formula & space group & system & theory & largest lasting moment of a d shell in the paramagnet [μB] & largest instantaneous moment of a d shell [μB] \\
\hline
La3Ni2O6 & I4/mmm & +2.4% biaxial strain in the (001) plane & PBEsol+DMFT & 1.451 & 1.635 \\